Calculated properties

MACE-MPA-0 (machine-learned potential) run on AlGa₅As₄Sb₂ (Pmm2, No. 25) finished: unit cell volume (12 atoms) = 306.0 Å³
vdW-DF-cx run on SnNi₂Ag (Fm3̄m, No. 225) finished: unit cell volume (Z = 4) = 232.3 Å³
r2SCAN+rVV10 run on PdNi₃Sb₃ (Pmn2₁, No. 31) finished: unit cell volume = 471.8 Å³, number of atoms in the cell = 28
r²SCAN run on ScAcS₃ (Pnma, No. 62) finished: unit cell volume = 457.6 Å³, number of atoms in the cell = 20
r²SCAN run on Pd₇ScSb₂ (I4/mmm, No. 139) finished: unit cell volume = 356.0 Å³, number of formula units Z = 2
r2SCAN+rVV10 run on Tl2S (Cmce) finished: unit cell volume = 2834 Å³, number of formula units Z = 32
RPBE run on iron distannide (FeSn₂) (P4/mmm, No. 123) finished: unit cell volume = 64.03 Å³, number of formula units Z = 1, volume per atom = 21.34 Å³
r²SCAN run on V₃Mn₂Cu₂NaO₁₂ (C2/c, No. 15) finished: unit cell volume = 966.4 Å³, number of formula units Z = 4, volume per atom = 12.08 Å³
r²SCAN run on NiWZr₂Si₂ (P6̄2m, No. 189) finished: unit cell volume = 288.7 Å³, number of formula units Z = 3
SevenNet-0 (machine-learned potential) run on Cd₅ZnHg₄S₆Te₄ (Cm, No. 8) finished: unit cell volume = 1185 Å³, number of atoms in the cell = 40, volume per atom = 29.63 Å³
EAM (force field) run on PtPd₅Co₆Fe₄ (P1̄, No. 2) finished: unit cell volume = 202.6 Å³, number of atoms in the cell = 16
GGA-PBEsol run on V4N3 (I4/mmm) finished: unit cell volume = 129.4 Å³, number of atoms in the cell = 14